tetragonal Rh$_{2}$SnY in I4/mmm, shear strain of +1.5% between the [110] and [001] directions
functional: r2SCAN
lowest optical phonon at the zone centre (negative if imaginary): 118.7 cm⁻¹

rhombohedral Ag$_{5}$Pd in R32
functional: PBEsol
lowest optical phonon at the zone centre (negative if imaginary): 74.60 cm⁻¹

rhombohedral BaLa$_{2}$O$_{6}$Sn in R3, fixed SrLa$_{2}$SnO$_{6}$ cell
functional: r2SCAN
lowest optical phonon at the zone centre (negative if imaginary): 100.7 cm⁻¹

rhombohedral AlGa$_{3}$PSb$_{3}$ in R3m
functional: PET-OMAD-S (machine-learned potential)
lowest optical phonon at the zone centre (negative if imaginary): 36.52 cm⁻¹

tetragonal LiMgRbTe$_{2}$ in I$\bar{4}$m2
functional: PET-OMAD-S (machine-learned potential)
lowest optical phonon at the zone centre (negative if imaginary): 52.53 cm⁻¹
mean lattice thermal conductivity at 300 K: 1.096 W/(m K)
lattice thermal conductivity across the c axis at 300 K: 1.386 W/(m K)
lattice thermal conductivity along the c axis at 300 K: 0.517 W/(m K)
mean lattice thermal conductivity at 300 K with a single isotope of each element: 1.126 W/(m K)

rhombohedral Cl$_{3}$InK in R3, biaxially strained by +1% in the (0001) plane
functional: PBEsol
lowest optical phonon at the zone centre (negative if imaginary): 53.09 cm⁻¹
mean electronic relative permittivity: 3.521
long-wavelength refractive index (mean over directions): 1.877

tetragonal CuMg$_{2}$Sc$_{2}$ in I4/mmm, under uniaxial strain of -1% in the [100] direction
functional: r2SCAN
lowest optical phonon at the zone centre (negative if imaginary): 123.9 cm⁻¹

tetragonal AsPd$_{5}$Tl in P4/mmm, fixed CdPd$_{5}$As cell
functional: PET-OMat-S (machine-learned potential)
lowest optical phonon at the zone centre (negative if imaginary): 82.13 cm⁻¹